Computed values

Crystal	Space group	Theory	Result
CsMn4N3	P4/mmm	DFT-r2SCAN	volume of the conventional unit cell (Z = 1) 121.1 Å³
SnCdO2	P4mm	optB88-vdW	volume of the conventional unit cell 72.83 Å³; number of atoms in the cell 4
K2PbBr6	I4/m	PBEsol+D3	volume of the conventional unit cell (18 atoms) 566.1 Å³
Ba3Mg3Pd3Zn2Cd	Cm	MACE-MPA-0 (machine-learned potential)	volume of the conventional unit cell (Z = 2) 669.5 Å³
Y5Ge2O12	C2/m	MACE-MPA-0 (machine-learned potential)	volume of the conventional unit cell 505.2 Å³; number of atoms in the cell 38
WB4	P63/mmc	r²SCAN, at 300 K with vibrations	volume of the conventional unit cell (10 atoms) 83.40 Å³
Ta5Ni6Sn6	Cm	DFT-r2SCAN	volume of the conventional unit cell 622.9 Å³; number of atoms in the cell 34; volume per atom 18.32 Å³
CrTi2O5	C2/c	DFT-r2SCAN	volume of the conventional unit cell 331.8 Å³; number of formula units Z 4; volume per atom 10.37 Å³
Li7Ag2Ta15O44	R3	DFT-r2SCAN	volume of the conventional unit cell (hexagonal axes) 2440 Å³; number of atoms in the cell 204
Hf4Ta3NbRe4	P2/m	DFT-PBEsol	volume of the conventional unit cell 216.7 Å³; number of atoms in the cell 12
Ti6CuAl3	P21/m	DFT-r2SCAN	volume of the conventional unit cell (Z = 2) 320.2 Å³
LaBi3Ni4O12	P1	r²SCAN+U	volume of the conventional unit cell 236.2 Å³; number of formula units Z 1; volume per atom 11.81 Å³
Ti6In2O	C2/m	DFT-r2SCAN	volume of the conventional unit cell 293.2 Å³; number of formula units Z 2
Al5Ga2P6As	R3m	SevenNet-l3i5 (machine-learned potential)	volume of the conventional unit cell (hexagonal axes, 42 atoms) 887.7 Å³; volume per atom 21.14 Å³
SnGeS2	P21	r²SCAN+rVV10	volume of the conventional unit cell 196.7 Å³; number of formula units Z 2
BaAl4	I4/mmm	DFT-r2SCAN	volume of the conventional unit cell 236.3 Å³; number of formula units Z 2
BiSb3Se4Te2	Cm	rVV10	volume of the conventional unit cell 611.3 Å³; number of formula units Z 2
SrCa3Al4O10	P1	DFT-HSE06	volume of the conventional unit cell 209.2 Å³; number of formula units Z 1
CsPdBi	P21/m	rev-vdW-DF2	volume of the conventional unit cell (Z = 2) 212.6 Å³
Mg3ZnS4	Cm	SevenNet-l3i5 (machine-learned potential)	volume of the conventional unit cell (16 atoms) 358.6 Å³; volume per atom 22.41 Å³
MgCo6P4	P-6m2	DFT-r2SCAN	volume of the conventional unit cell (11 atoms) 122.8 Å³
GaAlNSb	R3m	PET-OMat-S (machine-learned potential)	volume of the conventional unit cell (hexagonal axes) 442.6 Å³; number of formula units Z 6
Sc2BiAlO6	R3	DFT-PBE	volume of the conventional unit cell (hexagonal axes, 30 atoms) 355.5 Å³; volume per atom 11.85 Å³
CaMgIn	P4/nmm	BEEF-vdW	volume of the conventional unit cell (Z = 2) 173.2 Å³; volume per atom 28.87 Å³
C4H6O3S2	P21/c	r²SCAN+rVV10	volume of the conventional unit cell 658.2 Å³; number of atoms in the cell 60
L21 HfNi2Al	-	DFT (LDA)	volume of the conventional unit cell 212.1 Å³; number of atoms in the cell 16
wurtzite CdTe	-	Stillinger-Weber (force field)	volume of the conventional unit cell 135.9 Å³; number of atoms in the cell 4; volume per atom 33.98 Å³
Tl2CdSe2	Pbam	PET-MAD-S 1.6 (machine-learned potential)	volume of the conventional unit cell 304.3 Å³; number of atoms in the cell 10
Ti2MnSe4S2	C2/m	rVV10	volume of the conventional unit cell (Z = 2) 381.9 Å³
Pb3SiS8	R-3m	DFT (LDA)	volume of the conventional unit cell (hexagonal axes) 836.8 Å³; number of formula units Z 3
Mn3Co2IrSi6	C2/m	DFT-PBEsol	volume of the conventional unit cell 262.0 Å³; number of atoms in the cell 24; volume per atom 10.92 Å³
GaCr2RhO6	C2/c	DFT-HSE06	volume of the conventional unit cell (Z = 8) 787.2 Å³